Computed values

When Ga₂₃Si₂As₁₂P₁₁ (space group #8) is calculated with DFT-HSE06, the magnetic moment per formula unit is 0.00 μB.
When Zn₁₂HfTi₂₃O₆₀ (space group #8) is calculated with DFT-r2SCAN, the magnetic moment per formula unit is 0.00 μB.
We ran r²SCAN+U on Bi2FeGaO6 (space group Cm) and found that its magnetic moment per formula unit is 0.00 μB.
We ran DFT-PBEsol on UWB₄ (space group #65) (remark: doubtful; other calculations of this phase find no net moment) and found that its magnetic moment per formula unit is 0.65 μB.
When CoPd (space group #123) is calculated with r²SCAN+rVV10, the magnetic moment per formula unit is 2.36 μB.
We ran DFT (LDA) on MnNiSeS₃ (space group #8) (remark: another spin order may be lower) and found that its magnetic moment per formula unit is 2.27 μB.
When RbSrVF6 (space group Imma) is calculated with r²SCAN+U, the magnetic moment per formula unit is 0.00 μB.
When MnAuF6 (space group R-3) is calculated with DFT-r2SCAN (remark: another spin order may be lower), the magnetic moment per formula unit is 2.0 μB.
When Co₂NiAg (space group #11) is calculated with HSE12s (remark: doubtful: the run may have ended in a false, metastable or unconverged electronic or spin state; another spin order may be lower), the magnetic moment per formula unit is 5.28 μB.
When spinel zinc ferrite is calculated with r²SCAN+U, the magnetic moment per formula unit is 0.00 μB.
We ran DFT-HSE06 on BaCaCo₂O₈ (space group #5) (remark: another spin order may be lower) and found that its magnetic moment per formula unit is 2.00 μB.
We ran r²SCAN+U on Na₃CoO₃ (space group #2) and found that its magnetic moment per formula unit is 0.00 μB.
We ran r²SCAN+rVV10 on Ta₄MoOSe₉ (space group #160) and found that its magnetic moment per formula unit is 1.41 μB.
We ran vdW-DF2 on Hf5Co4Pd (space group P4/mmm) (remark: other calculations of this phase find no net moment) and found that its magnetic moment per formula unit is 2.98 μB.
We ran DFT-r2SCAN on Fe8Ga (space group I4/mmm) and found that its magnetic moment per formula unit is 20.89 μB.
We ran r²SCAN+rVV10 on Ni9ZnSb2 (space group P4/mmm) and found that its magnetic moment per formula unit is 0.94 μB.
We ran r²SCAN+rVV10 on Hg₃Cd₈NbSe₁₂ (space group #1) and found that its magnetic moment per formula unit is 0.00 μB.
When TiRu2Ga2 (space group I4/mmm) is calculated with DFT-r2SCAN, the magnetic moment per formula unit is 0.00 μB.
When Al₂BiAs (space group #122) is calculated with r²SCAN+rVV10, the magnetic moment per formula unit is 0.00 μB.
When LiBiTe₂O₈ (space group #15) is calculated with DFT-r2SCAN, the magnetic moment per formula unit is 0.00 μB.
When Y5Ir3 (space group P63/mcm) is calculated with DFT-r2SCAN, the magnetic moment per formula unit is 0.00 μB.
When Cu₂HgI₄ (copper(I) tetraiodomercurate(II)) (space group #82) is calculated with DFT-r2SCAN, the magnetic moment per formula unit is 0.00 μB.
When MnFePtGa (space group F-43m) is calculated with BLYP (remark: another spin order may be lower), the magnetic moment per formula unit is 4.37 μB.
We ran PBE+U on BaMnOF₄ (space group #43) (remark: another spin order may be lower) and found that its magnetic moment per formula unit is 3.00 μB.
When Mn₃FePdNi₅ (space group #25) is calculated with DFT (LDA) (remark: another spin order may be lower), the magnetic moment per formula unit is 13.88 μB.
We ran optB86b-vdW on W₂SiS₆ (space group #164) and found that its magnetic moment per formula unit is 0.00 μB.
When Sc2MoN4 (space group Pmma) is calculated with DFT-r2SCAN, the magnetic moment per formula unit is 0.00 μB.
We ran DFT-r2SCAN on VI₂ (vanadium diiodide) (space group #164) (remark: other calculations of this phase find no net moment) and found that its magnetic moment per formula unit is 3.0 μB.
We ran DFT-PBEsol on Mn₂IrRh₂PtGa₂ (space group #115) (remark: another spin order may be lower) and found that its magnetic moment per formula unit is 8.91 μB.
We ran r²SCAN+rVV10 on Sc2GeSe5 (space group Imm2) and found that its magnetic moment per formula unit is 0.00 μB.
When Pt₃Al (space group #140) is calculated with DFT-r2SCAN, the magnetic moment per formula unit is 0.00 μB.
When Li2PbSnS4 (space group I-42m) is calculated with r²SCAN+rVV10, the magnetic moment per formula unit is 0.00 μB.